compound  symmetry  system  theory  remark  result
BaPt3AuGa  P-6m2  -  r2SCAN  -  formation energy from the elements -0.72 eV atom⁻¹
RbFe2SnBr8  P1, triclinic  -  HSE06  -  largest absolute integrated magnetization in any Fe atomic sphere 3.92 μB; largest absolute integrated magnetization in any Br atomic sphere 0.14 μB
Sn2BiTe  R-3m, rhombohedral  -  r²SCAN+rVV10  -  magnetization M 0.00 μ_B/atom
CsKPtBi2  Pmma, orthorhombic  -  r²SCAN+rVV10  -  K quadrupolar coupling constant CQ (absolute value) 5.72 MHz; highest K NQR frequency 3.10 MHz; principal EFG component Vzz at the Bi site 54.0 ×10²¹ V/m²; EFG asymmetry parameter η at the Bi site 0.20; Bi quadrupolar coupling constant CQ (absolute value) 551 MHz; highest Bi NQR frequency 91.4 MHz
Ca0.65Sr0.35MoO4  I4_1/a, tetragonal  chemically disordered alloy  r2SCAN  -  mixing energy 5.4 meV atom⁻¹; mixing enthalpy interaction parameter 0.143 eV per shared site; density ρ 4.43 g cm⁻³; unit-cell volume increase over the Vegard value 0.1 %
CaBi2O4  C2/m  -  r2SCAN  -  E_hull 27 meV atom⁻¹; crystal binding energy relative to isolated atoms 4.42 eV atom⁻¹; density ρ 7.15 g cm⁻³; E_form (SOC) -1.729 eV atom⁻¹
SbTeCl  P3m1  sheet, 1 layer  rVV10  -  cleavage energy 0.38 J/m²
Cs2PtSb2  Cmcm  -  r²SCAN+rVV10  -  Pt–Sb nearest-neighbor distance 2.67 Å; Cs–Pt nearest-neighbor distance 3.42 Å; Cs–Sb nearest-neighbor distance 3.82 Å
TaNiZn  Pmma, orthorhombic  -  r2SCAN  -  ε1 at 633 nm 2.0; imaginary relative permittivity (2nk) at 633 nm 25
MgCoSb  P4/nmm, tetragonal  -  r²SCAN with spin–orbit coupling  -  Co orbital magnetic moment (spin quantization axis along c) 0.058 μB
HfTaN  P4/nmm, tetragonal  -  PBEsol with spin–orbit coupling  -  electron–phonon mass-enhancement parameter λ 0.51; partial λ of the lowest three phonon branches relative to λ_tot 31 %; superconducting critical temperature Tc 1.5 K; Tc (anisotropic) 2.7 K; Tc (McMillan) 1.8 K; Tc^AD 1.8 K
Si0.7Zr0.3O2 gate dielectric on MoS2 monolayer  -  -  r2SCAN  a learned potential made the glass; this method failed its lab check  density of the dielectric 2.932 g cm⁻³; relative permittivity of the insulating film at optical frequencies 2.623